ClI3InNaRb2 (space group Pm) by PET-MAD-S 1.6 (machine-learned potential) (remark: doubtful: the cell and its end members may not have kept one structure) -> energy of mixing from Rb2NaInI4 and Rb2NaInCl4 in the P2/m structure 19.47 meV/atom